## Ti3MgCe4O12 in P-1, no. 2
r2SCAN+U results
Ce 5d orbital occupancy per atom: 1.2
band center ε_5d − E_VBM of occupied Ce states: -5.42 eV
Ce 4f orbital occupancy per atom: 1.2
band center ε_4f − E_VBM of occupied Ce states: -0.79 eV
Ti 3d orbital occupancy per atom: 2.0
band center ε_3d − E_VBM of occupied Ti states: -4.48 eV

## Al3Ta2Zr4C3 in C2/c, no. 15
r2SCAN results
Zr 4d orbital occupancy per atom: 3.0
occupied Zr 4d band center relative to the Fermi level: -2.57 eV
Ta 5d orbital occupancy per atom: 3.8
occupied Ta 5d band center relative to the Fermi level: -2.90 eV
Al 3p orbital occupancy per atom: 2.3
occupied Al 3p band center relative to the Fermi level: -2.48 eV

## zinc tantalate in P321, no. 150
r2SCAN results
Zn 3d orbital occupancy per atom: 9.9
band center ε_3d − E_VBM of occupied Zn states: -4.11 eV
Ta 5d orbital occupancy per atom: 2.3
band center ε_5d − E_VBM of occupied Ta states: -3.90 eV
O 2p orbital occupancy per atom: 5.0
band center ε_2p − E_VBM of occupied O states: -2.64 eV

## Au11MgSr in C2/m, no. 12
r2SCAN results
Au 5d orbital occupancy per atom: 9.8
occupied Au 5d band center relative to the Fermi level: -4.36 eV

## CuPt6Y in P4/mmm, no. 123
r2SCAN results
Y 4d orbital occupancy per atom: 2.2
occupied Y 4d band center relative to the Fermi level: -3.48 eV
Pt 5d orbital occupancy per atom: 9.0
occupied Pt 5d band center relative to the Fermi level: -3.24 eV
Cu 3d orbital occupancy per atom: 9.8
occupied Cu 3d band center relative to the Fermi level: -2.11 eV

## RhNb3Ti4 in Pmmm, no. 47
r2SCAN results
Ti 3d orbital occupancy per atom: 2.8
occupied Ti 3d band center relative to the Fermi level: -1.47 eV
Nb 4d orbital occupancy per atom: 4.5
occupied Nb 4d band center relative to the Fermi level: -1.61 eV
Rh 4d orbital occupancy per atom: 8.3
occupied Rh 4d band center relative to the Fermi level: -3.19 eV

## GaAgCu in C2/m, no. 12
r2SCAN results
Ga 4p orbital occupancy per atom: 2.6
occupied Ga 4p band center relative to the Fermi level: -3.76 eV

## In4AgCa5 in P4/mmm, no. 123
r2SCAN results
Ag 4d orbital occupancy per atom: 9.9
occupied Ag 4d band center relative to the Fermi level: -4.86 eV
In 5s orbital occupancy per atom: 1.6
occupied In 5s band center relative to the Fermi level: -5.28 eV
In 5p orbital occupancy per atom: 2.8
occupied In 5p band center relative to the Fermi level: -1.57 eV

## LuK3Cl6 in R-3, no. 148
r2SCAN+rVV10 results
K 3p orbital occupancy per atom: 6.0
band center ε_3p − E_VBM of occupied K states: -11.03 eV
Lu 5d orbital occupancy per atom: 1.8
Lu 4f orbital occupancy per atom: 14
band center ε_4f − E_VBM of occupied Lu states: -2.25 eV
Cl 3p orbital occupancy per atom: 5.6

## Mn2Ga2S5 in P-3m1
r2SCAN+rVV10 results
Mn 3d orbital occupancy per atom: 5.3
band center ε_3d − E_VBM of occupied Mn states: -2.83 eV
Ga 4s orbital occupancy per atom: 1.0
band center ε_4s − E_VBM of occupied Ga states: -9.07 eV
Ga 4p orbital occupancy per atom: 1.7
S 3p orbital occupancy per atom: 4.8

## ZnNi4Ca2Ge3 in P-4m2, no. 115
r2SCAN results
Ge 4p orbital occupancy per atom: 3.5
occupied Ge 4p band center relative to the Fermi level: -3.23 eV

## Tl3Na2KBr6 in C2/m, no. 12
r2SCAN+rVV10 results
K 3p orbital occupancy per atom: 6.0
band center ε_3p − E_VBM of occupied K states: -12.34 eV
Tl 6s orbital occupancy per atom: 1.9
band center ε_6s − E_VBM of occupied Tl states: -3.59 eV
Tl 6p orbital occupancy per atom: 0.8
Br 4p orbital occupancy per atom: 5.6